Tl$_{5}$CdZrLu (P4/mmm), spin-orbit: if heavy
functional: Eliashberg theory (on r2SCAN's linear response, with PBEsol's spin-orbit correction)
T$_{c}$ from the isotropic Eliashberg equations using r2SCAN with any SOC correction applied: 1.1 K
T$_{c}$ (anisotropic Eliashberg, r2SCAN, any SOC correction included): 1.1 K
EPC constant λ (r2SCAN, SOC-corrected where applicable): 0.58
Allen-Dynes logarithmic average frequency ω$_{ln}$ (r2SCAN, any SOC correction included): 7.7 meV
Sommerfeld coefficient γ (r2SCAN, SOC-corrected where applicable): 13.46 mJ/(mol K²)
defect-free London length λ$_{L}$ calculated with r2SCAN, including the spin-orbit correction if any: 57 nm

Sc4TiN5 (I4/mmm)
functional: isotropic Eliashberg theory in r2SCAN
T$_{c}$ from the isotropic Eliashberg equations using r2SCAN with any SOC correction applied: 0.6 K